Simulation summary

PBEsol run on magnesium silicon nitride (MgSiN2) (space group R3m) finished: volume of the unit cell (hexagonal axes) = 130.2 Å³, number of atoms in the cell = 12
HSE06 run on Ga4Li3NaTe8 (space group P-4) finished: volume of the unit cell (16 atoms) = 500.8 Å³, volume per atom = 31.30 Å³
r2SCAN run on MoNb2 (space group Cmcm) finished: volume of the unit cell = 205.4 Å³, number of formula units Z = 4, volume per atom = 17.12 Å³
PET-MAD-S 1.6 (machine-learned potential) run on perovskite lanthanum lutetium oxide finished: volume of the unit cell (20 atoms) = 288.8 Å³
r²SCAN+rVV10 run on Eu2PI (space group R-3m) finished: volume of the unit cell (hexagonal axes, 12 atoms) = 372.0 Å³
HSE06 run on MnZrO3 (space group R-3) finished: volume of the unit cell (hexagonal axes, Z = 6) = 368.1 Å³
AM05 run on body-centered cubic elemental sodium finished: volume of the unit cell (2 atoms) = 73.35 Å³
r2SCAN run on sodium iridate (Na2IrO3) (space group C2/m) finished: volume of the unit cell (Z = 4) = 270.2 Å³
r²SCAN+rVV10 run on Bi2NiPt (space group P-3m1) finished: volume of the unit cell (4 atoms) = 83.32 Å³
r2SCAN run on BGa3N3P (space group Cm) finished: volume of the unit cell = 189.8 Å³, number of formula units Z = 2
r2SCAN run on Ge4Mo5Si12TaW2 (space group P4/mmm) finished: volume of the unit cell (24 atoms) = 333.8 Å³, volume per atom = 13.91 Å³
PBE run on Na3O3Sb (space group I-43m) finished: volume of the unit cell = 891.8 Å³, number of atoms in the cell = 56
PBEsol run on Ca2LaSe3 (space group Immm) finished: volume of the unit cell (Z = 2) = 311.5 Å³
vdW-DF2 run on CdPb3SSeTe2 (space group Cm) finished: volume of the unit cell (Z = 2) = 571.8 Å³, volume per atom = 35.74 Å³
r2SCAN run on C3NbTa2 (space group P-3m1) finished: volume of the unit cell = 134.2 Å³, number of formula units Z = 2
r²SCAN+rVV10 run on Ca2CrO6Ru (space group P21/c) finished: volume of the unit cell (20 atoms) = 217.8 Å³
MACE-MPA-0 (a learned potential that was trained on PBE), at its own relaxed structure and not DFT's run on Au3Y (space group Pmmn) finished: volume of the unit cell (8 atoms) = 162.6 Å³
r2SCAN run on Cu4FePt7 (space group C2/m) finished: volume of the unit cell = 334.8 Å³, number of atoms in the cell = 24, volume per atom = 13.95 Å³
WC run on lead monotelluride (PbTe) (space group P63/mmc) finished: volume of the unit cell (4 atoms) = 165.1 Å³
r²SCAN+rVV10 run on Br5Cs3Zn (space group I4/mcm) finished: volume of the unit cell (36 atoms) = 1356 Å³
vdW-DF3-opt2 run on Al2GaInP4 (space group P-4m2) finished: volume of the unit cell = 174.4 Å³, number of formula units Z = 1
HSE06 run on Ag2MgSc4Zn (space group R-3m) finished: volume of the unit cell (hexagonal axes) = 493.0 Å³, number of formula units Z = 3
optB88-vdW run on IrPtRh2 (space group P2/m) finished: volume of the unit cell (4 atoms) = 58.44 Å³, volume per atom = 14.61 Å³
rev-vdW-DF2 run on Ag2Br6Mo (space group R-3) finished: volume of the unit cell (hexagonal axes) = 727.6 Å³, number of formula units Z = 3